* CaV2O6 (C2/m), -1% uniaxial strain along [010]: PBEsol (remark: doubtful) hole effective mass (harmonic mean over directions) 7.424 mₑ
* Nb2MoO8 (Cmm2): PBEsol hole effective mass (harmonic mean over directions) 2.282 mₑ, median optical transition energy E_med 4.881 eV
* CsLaSn2O6 (P4/mmm), under uniaxial strain of -1% in the [001] direction: r2SCAN+rVV10 (remark: doubtful) hole effective mass (harmonic mean over directions) 2.155 mₑ
* Ag2ZnSiS2Se2 (Fmm2): SCAN hole effective mass (harmonic mean over directions) 0.733 mₑ
* RbKC2O2 (Cmcm), uniaxial strain ∥ [010]: +3%, transverse dimensions constant: LDA (remark: doubtful) hole effective mass (harmonic mean over directions) 2.754 mₑ
* Cd2MgS2Se (Imm2): r²SCAN hole effective mass (harmonic mean over directions) 0.497 mₑ
* GaB2N2P (I-4m2): r²SCAN hole effective mass (harmonic mean over directions) 0.344 mₑ
* Hg2Cd5S7 (I-4m2): r²SCAN hole effective mass (harmonic mean over directions) 0.349 mₑ, modulus of rigidity (Hill average) 16.32 GPa, Young's modulus (Voigt–Reuss–Hill average) 44.90 GPa, C11 87.99 GPa, C12 38.11 GPa
* C10H2I2O2S2 (P2_1/c), pressurized to 1.5 GPa: r2SCAN+D3(BJ) hole effective mass (harmonic mean over directions) 1.252 mₑ
* Na3VSSe3 (R3m): r²SCAN (remark: doubtful) hole effective mass (harmonic mean over directions) 4.049 mₑ
* GaAl2Se3 (C2/m), using the GaAl2Te3 cell parameters: r2SCAN+D3(BJ) hole effective mass (harmonic mean over directions) 1.327 mₑ
* Ga5P2AsSb2 (I-4m2): r²SCAN hole effective mass (harmonic mean over directions) 0.128 mₑ, modulus of rigidity (Hill average) 42.71 GPa, Young's modulus (Voigt–Reuss–Hill average) 106.0 GPa, C11 134.3 GPa, C12 22.33 GPa
* Ga4Se3S (P6_3mc), pressurized to 6 GPa: AK13 hole effective mass (harmonic mean over directions) 0.389 mₑ
* Li2HgGeS2Te2 (C2): optPBE-vdW (remark: doubtful) hole effective mass (harmonic mean over directions) 0.416 mₑ
* NaLi3Te2 (P-4m2): WC hole effective mass (harmonic mean over directions) 0.536 mₑ
* CaCdVO4 (Cm): r2SCAN+D3(BJ) (remark: doubtful) hole effective mass (harmonic mean over directions) 2.679 mₑ
* CdAlAsO (Pca2_1): PBEsol hole effective mass (harmonic mean over directions) 0.551 mₑ, modulus of rigidity (Hill average) 24.68 GPa, Young's modulus (Voigt–Reuss–Hill average) 66.86 GPa, highest phonon frequency at q = 0 for the cell used in the calculation 662.1 cm-1, Poisson's ratio (Voigt–Reuss–Hill average) 0.355, speed of sound (longitudinal, polycrystalline) 4.626 km s⁻¹
* Sb6SeTe8 (C2/m), 2D slab, 1 monolayer: rVV10 hole effective mass (harmonic mean over directions) 0.432 mₑ
* Pb3STe2 (Immm), -1.5% equibiaxial strain in (010): r²SCAN (remark: doubtful) hole effective mass (harmonic mean over directions) 0.128 mₑ
* MgLaAgP2 (P3m1): MVS hole effective mass (harmonic mean over directions) 0.434 mₑ
* Sb2SeS3 (Cm): LDA hole effective mass (harmonic mean over directions) 0.399 mₑ
* SnMgSeTe (P6_3mc): SG4 hole effective mass (harmonic mean over directions) 0.486 mₑ
* Cs2LiCoC6N6 (Fm-3m): AK13 hole effective mass (harmonic mean over directions) 5.665 mₑ
* C5H5BO4 (P2_1/c), +1.2% equibiaxial strain in (001): r2SCAN+D3(BJ)-ATM hole effective mass (harmonic mean over directions) 2.526 mₑ, strain energy per atom 0.237 meV atom⁻¹, mean in-plane stress σ∥ (positive = tensile) 0.342 GPa
* SrPtCl6 (R-3m): rVV10 (remark: doubtful) hole effective mass (harmonic mean over directions) 1.618 mₑ
* C6H16Al2Cl4N2 (P-1), at 0.5 GPa: r2SCAN+D3(BJ) hole effective mass (harmonic mean over directions) 2.705 mₑ
* MnTiF6 (P-1), -1% biaxial strain in the (010) plane: r²SCAN (remark: doubtful) hole effective mass (harmonic mean over directions) 2.072 mₑ
* NaCd2AlS4 (I-42m): LDA hole effective mass (harmonic mean over directions) 0.790 mₑ
* CdSiN2 (I-42d), +2.4% equibiaxial strain in (001), other strain components zero: PBEsol hole effective mass (harmonic mean over directions) 1.028 mₑ, strain energy per atom 16.55 meV atom⁻¹, mean in-plane stress σ∥ (positive = tensile) 9.060 GPa
* RbKNb2O6 (R3m): AM05 (remark: doubtful) hole effective mass (harmonic mean over directions) 1.721 mₑ
* InPbIO6 (P312): r²SCAN hole effective mass (harmonic mean over directions) 0.684 mₑ, modulus of rigidity (Hill average) 37.34 GPa, Young's modulus (Voigt–Reuss–Hill average) 99.05 GPa, C11 196.2 GPa, C12 115.2 GPa
* magnesium orthostannate (C2/m): PBEsol (remark: doubtful) hole effective mass (harmonic mean over directions) 2.879 mₑ